Simulation summary

## orthorhombic Cs₂KMnAs₂ (Ibam)
r2SCAN+rVV10 results
total magnetic moment: 4.00 μB per formula unit

## monoclinic Co₃Pt₈ (C2/m)
SOGGA results
total magnetic moment: 8.28 μB per formula unit

## Y2PtSn (Pmn21)
r²SCAN results
total magnetic moment: 0.00 μB per formula unit

## AuCu3-type LaPd₃
GGA-PBE results
total magnetic moment: 0.00 μB per formula unit

## VTi2 (Fd-3m)
GGA-PBEsol results
remark: another spin order may be lower
total magnetic moment: 1.87 μB per formula unit

## cubic Rb₂AuScI₆ (Fm3̄m)
r2SCAN+rVV10 results
total magnetic moment: 0.00 μB per formula unit

## trigonal NiCu₅ (P3̄m1)
r²SCAN results
total magnetic moment: 0.36 μB per formula unit

## tetragonal MgCdSiSe₄ (I4̄)
r2SCAN+rVV10 results
total magnetic moment: 0.00 μB per formula unit

## tetragonal TiAg₈ (I4/mmm)
PBEsol+SOC results
remark: another spin order may be lower
total magnetic moment: 1.30 μB per formula unit

## tetragonal Sc₄S₅ (I4/m)
r²SCAN results
total magnetic moment: 0.00 μB per formula unit

## tetragonal Sc₂RuFeO₆ (P4/mmm)
mBEEF results
remark: another spin order may be lower
total magnetic moment: 5.85 μB per formula unit

## Li4CaMg2Si2N6 (P-1)
HSEsol results
total magnetic moment: 0.00 μB per formula unit